With r2SCAN+rVV10, we obtain for the barium rhodium arsenide Ba2RhAs (#38) a barium 5p occupation number per atom of 6.0, a band center ε_5p − E_F of occupied Ba states of -14.06 eV, a rhodium 4d occupation number per atom of 8.8, a band center ε_4d − E_F of occupied Rh states of -1.89 eV, an arsenic 4s occupation number per atom of 1.7 and a band center ε_4s − E_F of occupied As states of -10.58 eV.
Calculations on PdF4 (palladium(IV) fluoride) (#43) with r²SCAN yield a n (E ∥ a) of 2.101, an index of refraction for b-polarized light of 2.111 and a refractive index for light polarized along the c axis of 1.801.